DFT results

Ti2NbZn [I4/mmm] was studied in PET-MAD-S 1.6 (machine-learned potential), where its unit cell volume equals 130.8 Å³ and its number of formula units Z equals 2.

Within PBEsol, MgSc5Cu4Ni2 [Cm] is found to have a unit cell volume of 381.4 Å³ and a number of atoms in the cell of 24.

Sr2Bi2O5 [Pnma] was studied in r2SCAN, where its unit cell volume (Z = 4) equals 682.6 Å³.

MgSc2Al [Fm-3m] was studied in PBEsol, where its unit cell volume equals 324.2 Å³ and its number of formula units Z equals 4.

Mo3CB2 [Amm2] was studied in PBEsol, where its unit cell volume equals 258.3 Å³ and its number of formula units Z equals 4.

Within r2SCAN+rVV10, Ho3Er2Se6 [C2/m] is found to have a unit cell volume of 537.9 Å³, a number of atoms in the cell of 22 and a volume per atom of 24.45 Å³.

Within r2SCAN, ZrPt6Cu [P4/mmm] is found to have a unit cell volume of 123.0 Å³, a number of formula units Z of 1 and a volume per atom of 15.38 Å³.

Cs2TlCrF6 [Fm-3m] was studied in MACE-MPA-0 (machine-learned potential), where its unit cell volume (Z = 4) equals 844.8 Å³.